Simulation summary

formula; symmetry; system; method; result; measured
TaTiKO₅; P2₁/m; -; r2SCAN+U; E_f -3.05 eV/atom; -
CdAuSr; Pnma; -; r2SCAN, for the best-conducting or the mean polarisation; lowest plasmon energy (best-conducting or mean polarization) 7.67 eV; -
zinc-blende BP; F-43m; -; DFT-HSE06; calculated band gap 2.07 eV; band gap 2.0 eV (adamantine, 300 K)
Pt₇Sb; Fm-3m; -; DFT-r2SCAN; intrinsic resistivity at 300 K 58.4 uOhm cm; -
Li₂YB₂C; I4/mmm; -; DFT-PBE; N(E) within ~0.2 eV of EF 0.314 states/eV per atom; -
LiYZnPo3; Cmc21; -; r2SCAN+rVV10, averaged at 300 K; direction-averaged hole mass 0.40 m0; -
Pt₂LaSi₂; P4/nmm; no spin; DFT-r2SCAN; bulk modulus B 152 GPa; -
Ta₃Sr₂KO₁₀; Amm2; -; DFT-r2SCAN; average electron effective mass 0.45 m0; -